When rock-salt hafnium monocarbide (ε_biax = -1% in the (110) plane) is calculated with PBEsol, the dimensionless electron–phonon coupling λ_el-ph is 0.174 and the electron mean free path at 300 K is 25.09 nm.
We ran r2SCAN on K₃B₆O₁₀Br (R3m) and found that its heat of formation is -2.54 eV/atom.